DFT results

r²SCAN with HSE06 band edges gives a V_Nd center in PbFCl-type neodymium oxide chloride (remark: 4f levels left out) a (3+/2+) thermodynamic transition level above the valence band edge of 0.74 eV, a (3+/2+) thermodynamic transition level below the conduction band edge of 5.33 eV, a (2+/1+) thermodynamic transition level above the valence band edge of 0.96 eV, a (2+/1+) thermodynamic transition level below the conduction band edge of 5.10 eV, a (2-/3-) thermodynamic transition level above the valence band edge of 2.17 eV and a (2-/3-) thermodynamic transition level below the conduction band edge of 3.90 eV.
r²SCAN+rVV10 predicts that cubic Sn3Bi (Fm-3m) has a real permittivity ε′ at 633 nm of -30 and an ε2 at 633 nm of 24.
r2SCAN predicts that a (11-20)-oriented surface of nowackiite (Cu6Zn3As4S12) (top layer CuS, then CuS and S, from the bulk band edges) has a surface electron affinity χ of 4.25 eV.
HSE06 gives tetragonal AgAlSiSe4 (I-4) a ΔHf of -0.65 eV per atom.
r2SCAN gives rhombohedral ordered ZnSe0.75S0.25 (R3m) (remark: signs depend on the cell's orientation) an electro-optic coefficient r33 of -2.65 pm/V, an electro-optic coefficient r22 of -1.86 pm/V, an electro-optic coefficient r51 of 1.28 pm/V and an electro-optic coefficient r13 of 1.26 pm/V.
PBEsol gives orthorhombic germanium(IV) selenide (C2221) (remark: without LO-TO splitting) a top zone-centre optical mode of 286 1/cm.
r²SCAN+rVV10 predicts that triclinic C11H12N4 (P-1) has a hole mass 23° off [1−11] of 1.9 m_e, a hole mass 11° off [111] of 4.2 m_e and a mh* (23° from a*) of 18 m_e.
HSE06 predicts that trigonal Rb2LiMnH6 (P-3m1) has a computed band gap Eg of 2.86 eV.
r2SCAN gives a neutral V_N center in rhombohedral rubidium uranyl trinitrate (R-3c) (N-rich) an energy of formation with atoms fixed at their unrelaxed positions of 7.23 eV and a ΔM_net of 1 Bohr magnetons.
r²SCAN+rVV10 gives C34H28N6O2 (P-1) an energy above hull (E_hull) of 211 meV per atom, a cohesive energy of the solid of 5.21 eV per atom and a D_calc of 1.42 g/cm³.
r2SCAN predicts that rhombohedral InGaO3 (R-3) has a wavenumber of the highest-lying longitudinal polar phonon of 646 1/cm.
r²SCAN+rVV10 gives rhombohedral CsTl2AcI6 (R3) an average Bader volume of Cs of 41.1 Å³, an average Bader volume of Tl of 34.1 Å³, an average Bader volume of Ac of 27.6 Å³ and an average Bader volume of I of 56.6 Å³.